Ba2CuWO6 (space group #139)
functional: r2SCAN
mean on site force constant (Ba): 107 N/m
mean on site force constant (Cu): 163 N/m
mean on site force constant (W): 585 N/m
mean on site force constant (O): 187 N/m

Fr6Po2O (space group #164)
functional: r²SCAN+rVV10
energy above hull: 0.0 meV/atom
density: 7.17 g/cm³
formation energy with spin-orbit coupling: -1.097 eV/atom

NbRhPt (space group #63)
functional: r2SCAN
plasma frequency: 4.24 eV
rms Fermi velocity: 3.85 ×10⁵ m/s
resistivity times mean free path: 11.7 ×10⁻¹⁶ Ω m²
lowest plasma frequency: 3.29 eV
highest plasma frequency: 4.74 eV
resistivity times mean free path along best axis: 10.1 ×10⁻¹⁶ Ω m²

matlockite-type BaHCl, hole transport
functional: HSE06 + spin-orbit coupling
Seebeck coefficient at 600 K (doping 1e+18 per cm³): 756 μV/K
Seebeck coefficient at 600 K (doping 1e+19 per cm³): 558 μV/K
Seebeck coefficient at 600 K (doping 1e+20 per cm³): 361 μV/K
Seebeck coefficient at 600 K (doping 1e+21 per cm³): 173 μV/K